First-principles data

PET-OMat-S (machine-learned potential) predicts that Hf2MnNi3 in No. 166 has a volume of the conventional unit cell (hexagonal axes, Z = 3) of 254.8 Å³ and a volume per atom of 14.16 Å³. DFT-PBEsol predicts that Al7As4Sb3 in No. 146 has a volume of the conventional unit cell (hexagonal axes, Z = 3) of 1070 Å³ and a volume per atom of 25.47 Å³. DFT-PBEsol gives Zr6C4NO in C2/m a volume of the conventional unit cell of 298.7 Å³, a number of formula units Z of 2 and a volume per atom of 12.45 Å³. optB88-vdW predicts that InAl2Sb2As in No. 156 has a volume of the conventional unit cell of 178.2 Å³ and a number of formula units Z of 1. r2SCAN+rVV10 predicts that TiClF3 in No. 12 has a volume of the conventional unit cell of 658.8 Å³, a number of formula units Z of 8 and a volume per atom of 16.47 Å³. DFT-PBE gives HfTaSi in No. 62 a volume of the conventional unit cell of 213.2 Å³ and a number of atoms in the cell of 12. DFT-r2SCAN gives VCrRh6 in No. 194 a volume of the conventional unit cell of 215.4 Å³ and a number of formula units Z of 2. r2SCAN+rVV10 gives SnSiTe3 in P-31m a volume of the conventional unit cell (Z = 2) of 314.8 Å³.